[DFT (r2SCAN)] Ti2PdC [R3m]: formation energy relative to the convex hull = 66 meV/atom, crystal binding energy relative to isolated atoms = 6.01 eV/atom, DOS at the Fermi level = 0.85 per eV per atom, band-structure Sommerfeld coefficient γ_band = 8.00 mJ/(mol K²), crystallographic density Dx = 6.77 g/cc
[DFT (r2SCAN)] Pd3Cu2Ga4 [C2/m]: formation energy relative to the convex hull = 93 meV/atom, crystal binding energy relative to isolated atoms = 3.88 eV/atom, DOS at the Fermi level = 0.31 per eV per atom, band-structure Sommerfeld coefficient γ_band = 6.57 mJ/(mol K²), crystallographic density Dx = 9.45 g/cc
[PBEsol+DMFT] Sc6Ru3Rh2 [Immm]: γ = 16.06 mJ/(mol K²)
[DFT (r2SCAN)] MnFe2Co3 [P4/mmm]: 50 K vibrational entropy = 3.6 J/(mol K), 100 K vibrational entropy = 28.2 J/(mol K), 200 K vibrational entropy = 93.0 J/(mol K), 298 K vibrational entropy = 143.4 J/(mol K), 600 K vibrational entropy = 241.8 J/(mol K), 1000 K vibrational entropy = 316.8 J/(mol K)
[DFT (r2SCAN)] Zn2Al7 [P-31m]: formation energy relative to the convex hull = 27 meV/atom, crystal binding energy relative to isolated atoms = 3.09 eV/atom, DOS at the Fermi level = 0.35 per eV per atom, band-structure Sommerfeld coefficient γ_band = 7.47 mJ/(mol K²), crystallographic density Dx = 3.76 g/cc
[PBEsol+DMFT] HfTa4Mo [Amm2]: γ = 20.538 mJ/(mol K²)
[DFT (r2SCAN)] CaLaAgAu [F-43m]: formation energy relative to the convex hull = 16 meV/atom, crystal binding energy relative to isolated atoms = 3.66 eV/atom, DOS at the Fermi level = 0.73 per eV per atom, band-structure Sommerfeld coefficient γ_band = 6.88 mJ/(mol K²), crystallographic density Dx = 7.83 g/cc, formation energy with SOC = -0.596 eV/atom
[DFT (r2SCAN)] CaCoC [P-1]: formation energy relative to the convex hull = 94 meV/atom, crystal binding energy relative to isolated atoms = 4.87 eV/atom, DOS at the Fermi level = 0.53 per eV per atom, band-structure Sommerfeld coefficient γ_band = 3.78 mJ/(mol K²), crystallographic density Dx = 3.96 g/cc
[DFT (r2SCAN)] AlSiP3 [Pnma]: heat capacity Cv at 50 K = 10.5 J/(mol K), heat capacity Cv at 100 K = 40.5 J/(mol K), heat capacity Cv at 200 K = 83.5 J/(mol K), heat capacity Cv at 298 K = 102.5 J/(mol K), heat capacity Cv at 600 K = 118.5 J/(mol K), heat capacity Cv at 1000 K = 122.5 J/(mol K)
[r²SCAN+rVV10] C8H22Al2F2N2O8P2 [P-1]: heat capacity Cv at 50 K = 97 J/(mol K), heat capacity Cv at 100 K = 202 J/(mol K), heat capacity Cv at 200 K = 340 J/(mol K), heat capacity Cv at 298 K = 451 J/(mol K), heat capacity Cv at 600 K = 708 J/(mol K), heat capacity Cv at 1000 K = 888 J/(mol K)
[PBEsol+DMFT] Co2PtNi2 [I4/mmm], (110) surface plane, 5.5 Å thick film: γ = 156.10 mJ/(mol K²)
[DFT (r2SCAN)] MnCo2ZnC [P4/mmm]: formation energy relative to the convex hull = 131 meV/atom, crystal binding energy relative to isolated atoms = 4.33 eV/atom, DOS at the Fermi level = 0.65 per eV per atom, band-structure Sommerfeld coefficient γ_band = 7.70 mJ/(mol K²), crystallographic density Dx = 7.52 g/cc
[DFT (r2SCAN)] Fe3Cu [Cmmm]: formation energy relative to the convex hull = 50 meV/atom, crystal binding energy relative to isolated atoms = 4.42 eV/atom, DOS at the Fermi level = 0.45 per eV per atom, band-structure Sommerfeld coefficient γ_band = 4.28 mJ/(mol K²), crystallographic density Dx = 8.18 g/cc
[DFT (r2SCAN)] NiMn2O6 [P-31m]: formation energy relative to the convex hull = 111 meV/atom, crystal binding energy relative to isolated atoms = 4.66 eV/atom, DOS at the Fermi level = 0.51 per eV per atom, band-structure Sommerfeld coefficient γ_band = 10.89 mJ/(mol K²), crystallographic density Dx = 5.31 g/cc
[a learned potential, harmonic, on a structure that the potential relaxed and DFT didn't] ZnTi3N2 [P63/mmc], element: Zn, at: M: upper-to-lower edge frequency ratio of the lowest phonon band gap (machine-learning potential, 1 if no gap) = 1.36, ZPE (MLIP) = 63.9 meV/atom, vibrational contribution to the entropy at T = 298 K (ML potential) = 117.0 J/(mol K), ω_min(M) (MLIP, negative if imaginary) = 91 cm-1, Zn-projected average phonon frequency ⟨ω⟩ (ML potential) = 126 cm-1, one-dimensional root-mean-square displacement of zinc at 298 K (MLIP) = 0.098 angstrom
[DFT (r2SCAN)] Cd2UO5 [C2/c]: heat capacity Cv at 50 K = 44.8 J/(mol K), heat capacity Cv at 100 K = 89.6 J/(mol K), heat capacity Cv at 200 K = 141.6 J/(mol K), heat capacity Cv at 298 K = 165.6 J/(mol K), heat capacity Cv at 600 K = 189.6 J/(mol K), heat capacity Cv at 1000 K = 196.0 J/(mol K)
[PBEsol+DMFT] Ta2NbIr [P42/mmc]: γ = 4.836 mJ/(mol K²)
[PBEsol+DMFT] CoNi5 [Cmmm]: γ = 144.66 mJ/(mol K²)
[DFT (r2SCAN)] Sc6MgBi2 [P-62m]: formation energy relative to the convex hull = 93 meV/atom, crystal binding energy relative to isolated atoms = 3.74 eV/atom, DOS at the Fermi level = 0.82 per eV per atom, band-structure Sommerfeld coefficient γ_band = 17.37 mJ/(mol K²), crystallographic density Dx = 5.35 g/cc, formation energy with SOC = -0.336 eV/atom
[PBEsol+DMFT] Rh6CuNiAl4 [I4/mmm], +2.4% biaxial (001) strain at constant perpendicular cell length: γ = 31.49 mJ/(mol K²)
[r²SCAN+rVV10] amorphous In59Sn31Zn10 oxide (remark: a learned potential made the glass): S_vib(300 K) = 2.62 k_B per atom, zero-point energy (ZPE) = 62.6 meV/atom
[PBEsol+DMFT] CaF2-type FeSi2: γ = 9.273 mJ/(mol K²)
[DFT (r2SCAN)] Co3IrPt4 [Pmma]: formation energy relative to the convex hull = 57 meV/atom, crystal binding energy relative to isolated atoms = 5.57 eV/atom, DOS at the Fermi level = 0.79 per eV per atom, band-structure Sommerfeld coefficient γ_band = 14.80 mJ/(mol K²), crystallographic density Dx = 17.23 g/cc, formation energy with SOC = -0.063 eV/atom
[harmonic phonons in HSE06 (as a correction to r²SCAN's)] LiSbO3 [Pnna]: lattice vibrational entropy at 298 K from HSE06 harmonic phonons = 82.0 J/(mol K), heat capacity at 298 K in the harmonic approximation (HSE06) = 90.0 J/(mol K), ω_upper/ω_lower of the lowest phonon gap (HSE06, 1 if none) = 1, highest Γ-point phonon frequency without LO-TO splitting (HSE06) = 803 cm-1, largest imaginary phonon frequency (HSE06, given as negative, 0 if none) = 0 cm-1, lowest zone-center optical phonon frequency (HSE06, imaginary shown as negative) = 79 cm-1
[PBEsol+DMFT] Zr3Fe [Cmcm]: γ = 10.880 mJ/(mol K²)
[DFT (r2SCAN)] La5YIn3 [P63/mcm]: formation energy relative to the convex hull = 18 meV/atom, crystal binding energy relative to isolated atoms = 3.92 eV/atom, DOS at the Fermi level = 1.02 per eV per atom, band-structure Sommerfeld coefficient γ_band = 21.69 mJ/(mol K²), crystallographic density Dx = 6.45 g/cc
[r²SCAN+rVV10] CrO3 [Ama2]: 50 K vibrational entropy = 14.0 J/(mol K), 100 K vibrational entropy = 32.8 J/(mol K), 200 K vibrational entropy = 65.2 J/(mol K), 298 K vibrational entropy = 90.4 J/(mol K), 600 K vibrational entropy = 146.0 J/(mol K), 1000 K vibrational entropy = 192.8 J/(mol K); vs experiment: standard entropy = 72 J/(mol K) (298 K)
[PBEsol+DMFT] Hf3NiCo2 [P-3m1]: γ = 16.440 mJ/(mol K²)
[DFT (r2SCAN)] Ba4Mg3In [P4/mmm]: formation energy relative to the convex hull = 55 meV/atom, crystal binding energy relative to isolated atoms = 2.13 eV/atom, DOS at the Fermi level = 0.76 per eV per atom, band-structure Sommerfeld coefficient γ_band = 14.40 mJ/(mol K²), crystallographic density Dx = 3.73 g/cc
[DFT (r2SCAN)] LaPt2Ge [Pnma]: formation energy relative to the convex hull = 37 meV/atom, crystal binding energy relative to isolated atoms = 5.85 eV/atom, DOS at the Fermi level = 0.26 per eV per atom, band-structure Sommerfeld coefficient γ_band = 2.44 mJ/(mol K²), crystallographic density Dx = 12.51 g/cc, formation energy with SOC = -1.026 eV/atom
[DFT (r2SCAN)] Sc4FeRu [P4/mmm]: formation energy relative to the convex hull = 61 meV/atom, crystal binding energy relative to isolated atoms = 4.75 eV/atom, DOS at the Fermi level = 0.58 per eV per atom, band-structure Sommerfeld coefficient γ_band = 8.16 mJ/(mol K²), crystallographic density Dx = 4.76 g/cc
[DFT (r2SCAN)] Ca2Ag4Al5 [Immm]: formation energy relative to the convex hull = 61 meV/atom, crystal binding energy relative to isolated atoms = 3.29 eV/atom, DOS at the Fermi level = 0.32 per eV per atom, band-structure Sommerfeld coefficient γ_band = 8.2 mJ/(mol K²), crystallographic density Dx = 4.81 g/cc